First-principles data

When YIr2(111) deposited on Cu3Au(111) is calculated with r2SCAN+rVV10, the work of interfacial separation is 3.35 J/m², the closest atomic contact across the interface is 2.54 Å and the contact potential is -1.47 eV.